Calculated properties

formula	symmetry	system	functional	result
Mg2MnTi3O8	R-3m	double counting: following, bands: pbesol, kelvin: 600	PBEsol+DMFT at 600 K	relative change in resistivity for a tenfold reduction in the assumed scattering rate 46 %
Heusler Pd2MnGe	Fm-3m	-	r2SCAN+DMFT at 600 K with a fixed double counting	relative change in resistivity for a tenfold reduction in the assumed scattering rate 27 %; paramagnetic-state power factor at 600 K from dynamical mean-field theory 7.2 μW/(cm K²); paramagnetic-state electron thermal conductivity at 600 K from dynamical mean-field theory 19.8 W/m-K